Q: What does DFT (r2SCAN) give for Ti2Ni2InBi (I-42d)?
A: The strongest infrared line is 234 cm-1, the strongest infrared line's intensity is 1026 km/mol, the total infrared intensity is 2642 km/mol and the highest polar longitudinal frequency is 274 cm-1.

Q: What does r²SCAN+rVV10 and PBEsol+U give for MnSbSe2Br (Pnma)?
A: The strongest infrared line is 133 cm-1, the strongest infrared line's intensity is 394 km/mol, the total infrared intensity is 1572 km/mol and the highest polar longitudinal frequency is 231 cm-1.